Calculated properties

r2SCAN predicts that Pb$_4$SnS$_5$ (C2/m, No. 12) has a unit cell volume (Z = 2) of 524.9 Å³.

PET-OMAD-S (machine-learned potential) predicts that Ge3Sb4 (Fd-3m) has a volume of the conventional unit cell of 1573 Å³ and a number of atoms in the cell of 56.